Simulation summary

r2SCAN meta-GGA gives BaSc2Ag3 [P4/mmm] an E_f of -0.21 eV/atom.
r2SCAN meta-GGA gives YbPt [Pnma] a Fermi-level DOS projected onto Yb 5d orbitals (per eV per Yb atom) of 0.31, a Fermi-level DOS projected onto Yb 4f orbitals (per eV per Yb atom) of 3.75 and a Fermi-level DOS projected onto Pt 5d orbitals (per eV per Pt atom) of 0.15.
GGA-PBEsol predicts that intermetallic HfZr2Cu [P4/mmm] (+0.8% equibiaxial strain in (001)) has a cell volume per atom of 19.4 Å^3/atom.
HSE06 hybrid DFT gives Si on Hf's site next to a vacancy of O in HfO2 [Pca21] an E(2+/1+) - E_VBM of 4.08 eV, an E_CBM - E(2+/1+) of 2.01 eV, an E(1+/0) - E_VBM of 4.28 eV, an E_CBM - E(1+/0) of 1.80 eV, an E(0/1-) - E_VBM of 4.73 eV and an E_CBM - E(0/1-) of 1.36 eV.